Ba₃Mg₆Pt₃Ag₂Au [Fmm2, No. 42] by DFT (r2SCAN) -> cell volume 1460 Å³, number of formula units Z 4
SnTi3S8 [P-4] by GFN1-xTB (tight binding) (remark: doubtful: it relaxed to a cell whose proportions differ from the given one's by over 8%) -> unit cell volume 252.5 Å³, number of atoms in the cell 12
Ba₂CuO₃ [Immm, No. 71] by r2SCAN+rVV10 -> unit cell volume (Z = 2) 201.4 Å³, volume per atom 16.78 Å³
Na₃CuTe₂ [Pnma, No. 62] by r2SCAN+rVV10 -> unit cell volume (Z = 4) 636.7 Å³, volume per atom 26.53 Å³
Mg₂CdZnSe₄ [Cm, No. 8] by SevenNet-0 (machine-learned potential) -> unit cell volume 429.4 Å³, number of formula units Z 2, volume per atom 26.84 Å³
YCuOTe [P3m1, No. 156] by DFT (PBE) -> volume of the conventional unit cell (4 atoms) 85.85 Å³
Mg₄ZnGa [P4/mmm, No. 123] by DFT (r2SCAN) -> cell volume V (Z = 1) 117.6 Å³
BiScO3 [P3m1] by DFT (PBEsol) -> unit cell volume 65.66 Å³, number of atoms in the cell 5